Simulation summary

zircon-type ScVO4 [I41/amd], electrons / PBEsol on HSE06 bands / transport effective mass along the a axis at 300 K: 1.3 m_0 / c-axis conductivity mass at 300 K: 0.87 m_0